First-principles data

Task: estimate the GFN1-xTB (tight binding) result for InGaAlAs3 (P3m1).
Answer: cell volume V 141.9 Å³ and number of formula units Z 1

Task: estimate the r2SCAN meta-GGA result for Cs2TaBrCl3I2 (Fmm2).
Answer: cell volume V 1325 Å³ and number of formula units Z 4

Q: What does SevenNet-0 (machine-learned potential) give for Hf4Cr3C2N5 (R3m)?
A: The cell volume V (hexagonal axes, 42 atoms) is 446.5 Å³.

Task: estimate the PET-OMAD-S (machine-learned potential) result for CaCu5 (P6/mmm, No. 191).
Answer: cell volume V 86.90 Å³, number of formula units Z 1 and volume per atom 14.48 Å³

Task: estimate the HSE06 hybrid DFT result for CdPtO3 (P6_322, No. 182).
Answer: cell volume V (Z = 2) 133.8 Å³

Q: What does HSE06 hybrid DFT give for Sc2Au3Ag (P4mm)?
A: The cell volume V is 110.6 Å³ and the number of atoms in the cell is 6.

Task: estimate the r2SCAN meta-GGA result for Ag8MgAl7O16 (C2/m, No. 12).
Answer: cell volume V 710.4 Å³ and number of atoms in the cell 64

Q: What does HISS give for In3TiAl2Sb6 (Pmm2, No. 25)?
A: The cell volume V is 386.8 Å³ and the number of atoms in the cell is 12.

Q: What does SevenNet-l3i5 (machine-learned potential) give for RbAlO2 (rubidium aluminate) (I-42d, No. 122)?
A: The cell volume V is 255.8 Å³ and the number of formula units Z is 4.

Q: What does r2SCAN meta-GGA give for La2AuTl (P4/mmm, No. 123)?
A: The cell volume V (Z = 1) is 116.2 Å³.

Task: estimate the HSE06 hybrid DFT result for AlTe (aluminum monotelluride) (P6_3/mmc, No. 194).
Answer: cell volume V (8 atoms) 197.6 Å³

Q: What does r2SCAN meta-GGA give for C14 Laves phase LuRe2?
A: The cell volume V is 214.9 Å³ and the number of atoms in the cell is 12.

Task: estimate the r2SCAN meta-GGA result for SrNdON (P4/mmm).
Answer: cell volume V 68.60 Å³ and number of formula units Z 1

Q: What does GGA-PBEsol give for Ba4GaGe7 (P-6m2, No. 187)?
A: The cell volume V is 323.9 Å³ and the number of formula units Z is 1.

Task: estimate the MACE-MPA-0 (machine-learned potential) result for Li2Bi2ZrO4Se2 (I4/mmm).
Answer: cell volume V (Z = 2) 347.3 Å³ and volume per atom 15.79 Å³

Task: estimate the HSE06 hybrid DFT result for BaThO3 (barium thorate) (Pm-3m, No. 221).
Answer: cell volume V 95.10 Å³ and number of formula units Z 1